* BaNi₄As₃ (P4/mmm, tetragonal): r²SCAN single-crystal elastic constant C11 157 GPa, single-crystal elastic constant C12 57.0 GPa, single-crystal elastic constant C13 71.3 GPa, single-crystal elastic constant C33 127 GPa, single-crystal elastic constant C44 40.7 GPa, single-crystal elastic constant C66 20.2 GPa
* Ba3Al2Te6 (C2/c): r2SCAN+rVV10 single-crystal elastic constant C11 60.7 GPa, single-crystal elastic constant C12 10.6 GPa, single-crystal elastic constant C13 12.2 GPa, single-crystal elastic constant C22 51.3 GPa, single-crystal elastic constant C23 20.8 GPa, single-crystal elastic constant C33 36.6 GPa
* SrAg2BS4 (I-42m): r²SCAN single-crystal elastic constant C11 112 GPa, single-crystal elastic constant C12 56.4 GPa, single-crystal elastic constant C13 45.0 GPa, single-crystal elastic constant C33 76.8 GPa, single-crystal elastic constant C44 23.9 GPa, single-crystal elastic constant C66 29.2 GPa
* Ca₃GeTe₄ (Pmn2₁, orthorhombic): r2SCAN+rVV10 single-crystal elastic constant C11 101 GPa, single-crystal elastic constant C12 10.8 GPa, single-crystal elastic constant C13 10.8 GPa, single-crystal elastic constant C22 90.3 GPa, single-crystal elastic constant C23 10.9 GPa, single-crystal elastic constant C33 90.8 GPa